DFT results

the Rh-Ag-Cu-Al compound RhAgCuAl5 (P3m1, No. 156) was studied in PBEsol+DMFT, where its electronic specific heat coefficient Cel/T equals 6.064 mJ/(mol K²).
Sr2RhPt3Si4 (strontium rhodium platinum silicide) (P-4m2, No. 115) was studied in PBEsol+DMFT, where its electronic specific heat coefficient Cel/T equals 14.35 mJ/(mol K²).
the Ta-Mo compound TaMo2 (Fd-3m, No. 227) was studied in PBEsol+DMFT, where its electronic specific heat coefficient Cel/T equals 8.979 mJ/(mol K²).
NbBSe (R-3m, No. 166) (uniaxially strained by -0.75% along [1-100]) was studied in PBEsol+DMFT, where its electronic specific heat coefficient Cel/T equals 1.779 mJ/(mol K²).
Within PBEsol+DMFT, CoPd2PtTe6 (R-3) is found to have an electronic specific heat coefficient Cel/T of 12.08 mJ/(mol K²).
the Ir-Rh-Pt compound IrRhPt10 (I4/mmm, No. 139) was studied in PBEsol+DMFT, where its electronic specific heat coefficient Cel/T equals 50.33 mJ/(mol K²).
Within PBEsol+DMFT, the Ni-Pb compound Ni3Pb (P6_3/mmc, No. 194) is found to have an electronic specific heat coefficient Cel/T of 8.268 mJ/(mol K²).
Within PBEsol+DMFT, the Ir-Ni-Zn compound IrNi4Zn5 (P4/mmm, No. 123) is found to have an electronic specific heat coefficient Cel/T of 11.03 mJ/(mol K²).
The (110) face of Nb-Ni-Al compound NbNi2Al (P4/mmm, No. 123) (5.9 Å thick) was studied in PBEsol+DMFT, where its electronic specific heat coefficient Cel/T equals 8.648 mJ/(mol K²).
Within PBEsol+DMFT, NbPt3 (P21/m) (-2.4% biaxial strain in the (010) plane) is found to have an electronic specific heat coefficient Cel/T of 4.144 mJ/(mol K²).
Within PBEsol+DMFT, the Mn-Co-Fe compound MnCo2Fe9 (P4/mmm, No. 123) is found to have an electronic specific heat coefficient Cel/T of 94.84 mJ/(mol K²).
Within PBEsol+DMFT, the Ni-Au-Sn compound Ni3AuSn2 (P6/mmm, No. 191) is found to have an electronic specific heat coefficient Cel/T of 10.890 mJ/(mol K²).
niobium monosulfide (NbS) (P-6m2, No. 187) ((10-10) plane strained biaxially by -2%) was studied in PBEsol+DMFT, where its electronic specific heat coefficient Cel/T equals 3.518 mJ/(mol K²).
Within PBEsol+DMFT, the Nb-Mo-Pt compound NbMoPt4 (Pmmm, No. 47) is found to have an electronic specific heat coefficient Cel/T of 9.492 mJ/(mol K²).
the Fe-Ir compound FeIr8 (I4/mmm, No. 139) ((001) plane strained biaxially by +2%) was studied in PBEsol+DMFT, where its electronic specific heat coefficient Cel/T equals 31.995 mJ/(mol K²).
Within PBEsol+DMFT, the Ni-Ag compound Ni5Ag (P4/mmm, No. 123) (keeping the Pd5Ag lattice) (remark: doubtful: a control may not isolate what it is meant to, or may not be quite as described) is found to have an electronic specific heat coefficient Cel/T of 245.58 mJ/(mol K²).
Within PBEsol+DMFT, GdFe2Si2 (I4/mmm) is found to have an electronic specific heat coefficient Cel/T of 13.630 mJ/(mol K²).
CoRh2Se4 (cobalt rhodium selenide) (C2/m, No. 12) (shear strain of +1.8% between the [001] and [010] directions) was studied in PBEsol+DMFT, where its electronic specific heat coefficient Cel/T equals 15.659 mJ/(mol K²).
Within PBEsol+DMFT, ScTiB4 (scandium titanium boride) (P6/mmm, No. 191) is found to have an electronic specific heat coefficient Cel/T of 3.714 mJ/(mol K²).
the V-W-Cr compound V5W2Cr (I4/mmm, No. 139) (under an applied pressure of 12 GPa) was studied in PBEsol+DMFT, where its electronic specific heat coefficient Cel/T equals 25.584 mJ/(mol K²).
Within PBEsol+DMFT, the Sr-Rh-Sn compound SrRhSn (P4/nmm, No. 129) is found to have an electronic specific heat coefficient Cel/T of 7.176 mJ/(mol K²).
Within PBEsol+DMFT, TiFeCoSi (titanium iron cobalt silicide) (F-43m, No. 216) (under biaxial strain of +1.5% in the (001) plane, other dimensions fixed) is found to have an electronic specific heat coefficient Cel/T of 24.540 mJ/(mol K²).
Within PBEsol+DMFT, the La-Ni-Pt-Ga compound LaNi3PtGa6 (Amm2, No. 38) is found to have an electronic specific heat coefficient Cel/T of 13.01 mJ/(mol K²).
Within PBEsol+DMFT, Ca2RhAgN (P4/mmm) is found to have an electronic specific heat coefficient Cel/T of 4.970 mJ/(mol K²).